When CuCoYSi$_2$ [I$\bar{4}$m2] is calculated with DFT (r2SCAN) (remark: metallic, and in good metals electrons carry most of the heat), the B/G is 1.47, the v$_l$ is 6.53 km/s, the v$_t$ is 3.91 km/s, the average elastic wave velocity v$_m$ is 4.32 km/s, the θ$_D$ is 519 K and the minimum lattice thermal conductivity is 1.3 W m⁻¹ K⁻¹.
When PdCa$_2$O$_4$ [Pbam] is calculated with DFT (r2SCAN), the B/G is 1.93, the v$_l$ is 6.66 km/s, the v$_t$ is 3.68 km/s, the average elastic wave velocity v$_m$ is 4.10 km/s, the θ$_D$ is 528 K and the minimum lattice thermal conductivity is 1.5 W m⁻¹ K⁻¹.
When Zr$_4$AsTe$_5$ [C2/m] is calculated with r2SCAN+rVV10 (remark: metallic, and in good metals electrons carry most of the heat), the B/G is 1.49, the v$_l$ is 4.07 km/s, the v$_t$ is 2.42 km/s, the average elastic wave velocity v$_m$ is 2.68 km/s, the θ$_D$ is 265 K and the minimum lattice thermal conductivity is 0.55 W m⁻¹ K⁻¹.
When GaIrSc [Pnma] is calculated with DFT (r2SCAN) (remark: metallic, and in good metals electrons carry most of the heat), the B/G is 4.14, the v$_l$ is 4.40 km/s, the v$_t$ is 1.88 km/s, the average elastic wave velocity v$_m$ is 2.13 km/s, the θ$_D$ is 246 K and the minimum lattice thermal conductivity is 0.69 W m⁻¹ K⁻¹.